r²SCAN predicts that aluminum orthoniobate [Pbcn, no. 60] has a unit cell volume (24 atoms) of 240.7 Å³ and a volume per atom of 10.03 Å³.

PET-OMat-S (machine-learned potential) gives Cs2SnCdI6 [P4/m] a unit cell volume of 462.5 Å³, a number of formula units Z of 1 and a volume per atom of 46.25 Å³.

LDA predicts that TaIrCoAl [P4mm] has a unit cell volume of 52.81 Å³, a number of formula units Z of 1 and a volume per atom of 13.20 Å³.

r2SCAN+D3(BJ)-ATM gives NaLi2S9 [Imm2] a unit cell volume (24 atoms) of 488.9 Å³.

r²SCAN gives Ag2AuAl [F-43m] a unit cell volume of 266.7 Å³ and a number of formula units Z of 4.

HSE06 gives zinc orthosilicate [I-42m, no. 121] a unit cell volume (Z = 2) of 175.3 Å³ and a volume per atom of 12.52 Å³.

HSE06 predicts that BaB2C8 [C2/c] has a unit cell volume (44 atoms) of 586.1 Å³.

PBEsol gives Au3PO4 [P-43m, no. 215] a unit cell volume of 114.9 Å³ and a number of atoms in the cell of 8.

r²SCAN gives intermetallic YAg3Zn [P2_1/m, no. 11] a unit cell volume of 194.0 Å³ and a number of atoms in the cell of 10.

PBEsol predicts that lead magnesium selenide (PbMgSe2) [P3m1, no. 156] has a unit cell volume (4 atoms) of 126.5 Å³ and a volume per atom of 31.63 Å³.

r2SCAN+rVV10 gives zirconium titanium vanadium germanide (Zr3TiV2Ge4) [Amm2, no. 38] a unit cell volume of 340.0 Å³ and a number of formula units Z of 2.

PBEsol predicts that Pd4AuIn [C2/m] has a unit cell volume (12 atoms) of 187.8 Å³ and a volume per atom of 15.65 Å³.

HSE06 gives intermetallic RuCoGa2 [P4/mmm, no. 123] a unit cell volume (4 atoms) of 50.19 Å³ and a volume per atom of 12.55 Å³.

PBEsol predicts that Ag2Ge4Sb5As [Cm, no. 8] has a unit cell volume of 681.4 Å³, a number of formula units Z of 2 and a volume per atom of 28.39 Å³.

optB88-vdW predicts that RuAsSe [P2_1/c, no. 14] has a unit cell volume (Z = 4) of 221.4 Å³.

PBEsol predicts that MgIn6Sn2 [P-3m1] has a unit cell volume (Z = 1) of 229.0 Å³.

r2SCAN+rVV10 gives barium thorium selenide (Ba2ThSe6) [I4_1/amd, no. 141] a unit cell volume (Z = 4) of 1069 Å³.

HSE06+D3(BJ) gives Sb4SSe3Te2 [R3m, no. 160] a unit cell volume (hexagonal axes) of 796.2 Å³ and a number of formula units Z of 3.

SevenNet-l3i5 (machine-learned potential) gives rutile titanium(IV) oxide a unit cell volume (Z = 2) of 64.21 Å³.

PBE+D3 predicts that cadmium zinc selenide (CdZnSe2) [P3m1, no. 156] has a unit cell volume of 103.3 Å³ and a number of formula units Z of 1.

LDA predicts that strontium titanium tin oxide (Sr2TiSnO6) [Fm-3m, no. 225] has a unit cell volume (Z = 4) of 491.3 Å³.

r²SCAN predicts that Ag2Zn6Al [C2/c] has a unit cell volume (Z = 4) of 565.2 Å³ and a volume per atom of 15.70 Å³.

optB88-vdW predicts that potassium palladium telluride (K2Pd3Te4) [Fmmm, no. 69] has a unit cell volume of 1093 Å³ and a number of formula units Z of 4.

r2SCAN+rVV10 predicts that CsBeCl3 [P31] has a unit cell volume of 400.5 Å³ and a number of atoms in the cell of 15.

rigid-ion Morse (force field) gives ZrTiSi2O8 [P3] a unit cell volume (12 atoms) of 240.0 Å³.

PBE+D3(BJ) predicts that hafnium tin sulfide (HfSnS4) [P-3m1, no. 164] has a unit cell volume (Z = 1) of 132.2 Å³.

r2SCAN-L gives indium bismuth antimonide (In4BiSb3) [P-43m, no. 215] a unit cell volume (Z = 1) of 292.4 Å³.

PBE predicts that InBAs2 [P-4m2] has a unit cell volume of 83.47 Å³ and a number of atoms in the cell of 4.

r²SCAN predicts that YB6 [Pm-3m] has a unit cell volume of 68.29 Å³, a number of formula units Z of 1 and a volume per atom of 9.756 Å³.

PBEsol predicts that CeSnO4 [C2/c] has a unit cell volume (24 atoms) of 308.4 Å³.

r²SCAN predicts that lanthanum vanadium oxide (La3VO7) [P6_3, no. 173] has a unit cell volume (Z = 2) of 329.1 Å³.

r²SCAN gives LuSBr [Pmmn, no. 59] a unit cell volume (6 atoms) of 176.1 Å³ and a volume per atom of 29.35 Å³.